{"formula": "CsLiHfS₃", "sg": "Cmcm", "xc": "r2SCAN meta-GGA", "formation energy per atom [eV per atom]": -1.7}
{"formula": "K₄MgBr₆", "sg": "R3̄c", "xc": "r2SCAN+SOC", "VB spin splitting [meV]": 0.00, "valence-band spin-splitting coefficient α [eV Å]": 0.00, "conduction-band spin splitting [meV]": 0.00, "CB spin-splitting coefficient α [eV Å]": 0.00}
{"formula": "ordered Na₃GaAs₁.₅P₀.₅", "sg": "Cm", "case": "same cell size and shape as Na₆Al₂As₃P", "xc": "DFT (PBEsol)", "remark": "without LO-TO splitting", "top zone-centre optical mode [cm⁻¹]": 289}
{"formula": "Sr₂ScGaS₅", "sg": "Cmc2₁", "case": "La on the Sr site (LaSr), position 4a, x/a = 0, y/b = 0.13, z/c = 0.36", "xc": "r2SCAN with HSE06 band edges", "remark": "further charges may be stable", "(0/+) charge transition level above the VBM [eV]": 2.80, "donor ionization energy (0/+) [eV]": 0.13}
{"formula": "PdAuO₂", "sg": "P6₃/mmc", "xc": "r2SCAN meta-GGA", "Pd-projected spin moment magnitude from a calculation with spin-orbit coupling [Bohr magnetons]": 0.57}
{"formula": "B2NP", "sg": "Pmn21", "xc": "r2SCAN meta-GGA", "remark": "without LO-TO splitting", "top zone-centre optical mode [cm⁻¹]": 991}
{"formula": "Ba2GaSbO6", "sg": "Fm-3m", "xc": "DFT (PBEsol)", "formation energy per atom [eV per atom]": -2.3}
{"formula": "LaYFe₂Si₂", "sg": "P4mm", "xc": "r2SCAN meta-GGA", "C11 [GPa]": 143, "C12 [GPa]": 33.0, "C13 [GPa]": 58.8, "C33 [GPa]": 83.7, "C44 [GPa]": 35.7, "C66 [GPa]": 68.2}